Simulation summary

| Compound | Symmetry | System | Theory | Work function φ [eV] |
|---|---|---|---|---|
| orthorhombic Rh₃CaGe₂ | Imma, #74 | (121) surface plane | DFT-r2SCAN | 4.34 |